Simulation summary

crystal, symmetry, theory, result
TlHSe, P-1, HSE06+D3(BJ), conventional cell volume 143.3 Å³; number of formula units Z 2
AgCuF4, P21/c, DFT (r2SCAN), volume of the unit cell (Z = 2) 147.0 Å³
Mg2PBr, R-3m, r²SCAN+rVV10, cell volume V (hexagonal axes) 255.6 Å³; number of formula units Z 3
Li3Au, Fm-3m, DFT (r2SCAN), unit cell volume (Z = 4) 244.9 Å³
Cs2HfO3, Pnma, r²SCAN+rVV10, volume of the unit cell 591.4 Å³; number of formula units Z 4
Zr2Ni4ZnAl, P-3m1, DFT (r2SCAN), volume of the conventional unit cell 114.9 Å³; number of formula units Z 1
IrRhAl2, P4/mmm, DFT (LDA), unit cell volume 52.00 Å³; number of atoms in the cell 4
Sc8TeO3, I4mm, DFT (r2SCAN), unit cell volume (24 atoms) 464.3 Å³
SrRuO3, Imma, SevenNet-0 (machine-learned potential), unit-cell volume (20 atoms) 251.4 Å³
La2SnO2S2, R-3m, DFT (r2SCAN), "volume of the conventional unit cell (hexagonal axes, Z = 3) 448.8 Å³; volume per atom 21.37 Å³"
Cr2GeO5, P-1, DFT (r2SCAN), unit cell volume 336.3 Å³; number of atoms in the cell 32
anatase HfO2, -, DFT (r2SCAN), unit cell volume (12 atoms) 168.1 Å³